According to MACE-MPA-0 (machine-learned potential), Sn3SSeTe (space group P3m1) has a conventional cell volume (6 atoms) of 170.4 Å³.

At the SevenNet-0 (machine-learned potential) level, Sc2InGa2N5 (space group Imm2) shows a conventional cell volume of 223.2 Å³ and a number of formula units Z of 2.

At the DFT (PBE) level, La2FeAlO6 (space group C2/m) shows a cell volume V (Z = 2) of 238.0 Å³.

According to SevenNet-l3i5 (machine-learned potential), Ni3Ag5 (space group Cmmm) has a unit cell volume (Z = 2) of 247.0 Å³ and a volume per atom of 15.43 Å³.

According to PET-OMat-S (machine-learned potential), spinel Co2AlO4 has a cell volume of 562.1 Å³ and a number of atoms in the cell of 56.

According to MS-B86bl, Cu5Ag (space group F-43m) has a conventional cell volume (Z = 4) of 307.0 Å³.

According to BEEF-vdW, PdAl (space group Pnma) has a conventional cell volume of 126.6 Å³, a number of atoms in the cell of 8 and a volume per atom of 15.83 Å³.

At the rigid-ion Morse (force field) level, nickel oxide (NiO) (space group R-3m) shows a cell volume V (hexagonal axes, Z = 3) of 55.16 Å³.

According to r2SCAN+rVV10, Rb3Sr2PaS6 (space group C2/m) has a volume of the conventional unit cell (Z = 2) of 709.2 Å³.

According to MS2, K3SmGa3B12S12I (space group P6322) has a unit cell volume of 1347 Å³ and a number of atoms in the cell of 64.

At the DFT-LDA level, HfZrAs3Se (space group P4mm) shows a cell volume V (Z = 1) of 110.1 Å³ and a volume per atom of 18.35 Å³.

According to DFT (r2SCAN), Mn6N (space group C2/m) has a volume of the unit cell (Z = 2) of 184.4 Å³ and a volume per atom of 13.17 Å³.

According to PET-OMat-S (machine-learned potential), HfZr3O8 (space group P-4m2) has a unit cell volume of 137.7 Å³, a number of formula units Z of 1 and a volume per atom of 11.48 Å³.

At the DFT (r2SCAN) level, Cd3HgSb4AsP3 (space group Cm) shows a unit cell volume of 580.5 Å³ and a number of formula units Z of 2.

At the rev-vdW-DF2 level, Li2RhSb (space group F-43m) shows a unit cell volume of 254.0 Å³ and a number of formula units Z of 4.

At the DFT (PBEsol) level, Ti3Cr2C2N3 (space group R3m) shows a unit-cell volume (hexagonal axes, Z = 3) of 273.9 Å³.